First-principles data

- Dy2Na2B2TeO10 [P21/c]: r2SCAN shifted to the HSE06 gap (remark: 4f levels left out) onset of direct absorption at 1 per μm 5.46 eV, theoretical onset above band gap 0.45 eV, onset of direct absorption at 10 per μm 5.89 eV, direct absorption at 589 nm 0.00 per μm, efficiency of an ideal solar cell 0.5 μm thick by direct absorption 0.0 %
- VBa2RbF8 [P2/m]: r2SCAN+U shifted to the HSE06 gap onset of direct absorption at 1 per μm 6.61 eV, theoretical onset above band gap 2.91 eV, direct absorption at 589 nm 0.00 per μm, efficiency of an ideal solar cell 0.5 μm thick by direct absorption 0.0 %
- C12H18O4 [Cc]: r2SCAN+rVV10 shifted to the HSE06 gap onset of direct absorption at 1 per μm 4.73 eV, theoretical onset above band gap 0.00 eV, onset of direct absorption at 10 per μm 4.75 eV, direct absorption at 589 nm 0.00 per μm, efficiency of an ideal solar cell 0.5 μm thick by direct absorption 0.0 %
- MgFeF4 [Cmmm]: r2SCAN+U shifted to the HSE06 gap onset of direct absorption at 1 per μm 4.95 eV, theoretical onset above band gap 1.07 eV, onset of direct absorption at 10 per μm 8.51 eV, direct absorption at 589 nm 0.00 per μm, efficiency of an ideal solar cell 0.5 μm thick by direct absorption 0.0 %